Crystal	Space group	Theory	Conventional cell volume (Z = 4) [Å³]
BiLuSrBaO6	F-43m, #216	SevenNet-l3i5+D3(BJ) (machine-learned potential)	614.4